First-principles data

β-Ga2O3, F_i migration, q = -1 by RPA+ on HSE06's orbitals (remark: this method missed its lab check) => Em along [0 1 0] 0.58 eV
SnO2, V migration by the interstitial mechanism, rutile, charge +3, unpaired electrons: 2 by r2SCAN meta-GGA (remark: this method missed its lab check) => Em along [0 0 1] 0.77 eV
AlAs, O migration by the interstitial mechanism, zinc-blende, charge -2 by HSE06 hybrid DFT => three-dimensional diffusion barrier 2.43 eV
TaC (space group Fm-3m), Mg migration by the vacancy mechanism, rock-salt, on Ta's site, paired with a vacancy of Ta by r2SCAN meta-GGA (remark: The lowest form has the vacancy as far from the guest as the definition allows, so they may repel, and be kept together only by the definition) => three-dimensional migration energy 5.29 eV, peak energy of the highest guest-atom jump 2.94 eV
WS2 (space group P63/mmc), Ti migration by the interstitial mechanism, bulk 2H, charge +1, unpaired electrons: 3 by HSE06 hybrid DFT => Em in the (0 0 1) plane 0.81 eV
Tb4HfAl15 (space group R-3m), Al migration by the vacancy mechanism, path: the easiest by r2SCAN on a learned potential's paths => activation energy for migration 0.56 eV
InGaAs2, P migration by the interstitial mechanism, ordered zinc-blende, charge +1 by RPA+ on HSE06's orbitals (remark: The program warned of gap_may_close) => Em in the (0 0 1) plane 0.90 eV
calciotantite (CaTa4O11), Ca_i migration, ion charge: 2, path: the easiest by HSE06 on a learned potential's paths => activation energy for migration 1.66 eV